MACE-MPA-0 (machine-learned potential) run on Hf2ZrC3 (P-3m1) finished: cell volume (Z = 1) = 76.77 Å³, volume per atom = 12.79 Å³
r²SCAN+rVV10 run on Zr3GeO8 (#121) finished: unit cell volume (Z = 2) = 262.3 Å³, volume per atom = 10.93 Å³
r²SCAN+rVV10 run on FrRuCl6 (#166) finished: unit cell volume (hexagonal axes) = 715.7 Å³, number of formula units Z = 3
PBE run on Tl2Au4Se3 (#59) finished: unit cell volume = 495.7 Å³, number of atoms in the cell = 18
r²SCAN+rVV10 run on Ca2ThHfAs4 (P2/m) finished: unit-cell volume = 199.4 Å³, number of atoms in the cell = 8
r²SCAN run on Be2ScF7 (R-3) finished: cell volume V (hexagonal axes, Z = 3) = 461.1 Å³
PET-OMat-S (machine-learned potential) run on TaV3Nb2N6 (#174) finished: cell volume = 127.9 Å³, number of atoms in the cell = 12
r²SCAN run on Ti8AlSi3 (#89) finished: unit cell volume (12 atoms) = 189.7 Å³